Calculated properties

[DFT-PBE] Ba1 Bi2 S4 in Cmc21, #36: net moment = 0.00 μB/formula unit
[DFT (r2SCAN)] Cs2 Mo2 O7 in P21/c, #14: net moment = 0.00 μB/formula unit
[DFT-PBE] Ag1 Bi3 S2 Te3 in C2/m, #12: magnetic moment = 0.00 μB/formula unit
[r²SCAN+rVV10] Fe2 Ga2 Te5 in Pmmn, #59: magnetic moment = 0.00 μB per formula unit
[r²SCAN+U] Mn1 Ni2 O6 Os1 in R3, #146: magnetic moment per formula unit = 5.0 μB
[DFT (r2SCAN)] Ac1 Cl2 F1 in P63/mmc, #194: total magnetic moment = 0.00 μB per formula unit
[DFT (r2SCAN)] Ca3Y in P-6m2: total magnetic moment = 0.00 μB per formula unit
[r²SCAN+U] Co1 Ge1 O6 Y2 in P21/c, #14: total spin moment per formula unit = 0.00 μB
[HSEsol] Cl1 Mo1 S1 in F-43m, #216: net magnetic moment = 0.00 μB/formula unit
[rSCAN] CrAl3 in I4/mmm: magnetic moment per formula unit = 0.00 μB
[DFT (r2SCAN)] ThO2 in Fm-3m: net magnetic moment = 0.00 μB per formula unit
[DFT (r2SCAN)] TiPd3In in P4/mmm: magnetic moment = 0.00 μB/formula unit